Calculated properties

## Sr3FeRuO7 (strontium iron ruthenium oxide) (No. 107)
r2SCAN+U results
Ru–O nearest-neighbor distance: 1.88 Å
Fe–O nearest-neighbor distance: 1.95 Å
Sr–O nearest-neighbor distance: 2.38 Å